1. C₁₂H₁₀BiCl₃N₂ (No. 2): r²SCAN+rVV10 bulk modulus 20 GPa
2. La2Ga2Sn (Cmcm): r²SCAN bulk modulus 64 GPa
3. scandium(II) oxide (No. 225): r²SCAN bulk modulus 193 GPa
4. CaMgRu₂Ge₂ (No. 99): r²SCAN bulk modulus 82 GPa
5. Y₃AuGe₃ (No. 12): r²SCAN bulk modulus 91 GPa
6. GdSc4Fe5 (P4/m): r²SCAN bulk modulus 73 GPa
7. ZrFePt₆ (No. 123): r²SCAN bulk modulus 244 GPa
8. WMoO₄ (No. 2): r²SCAN bulk modulus 255 GPa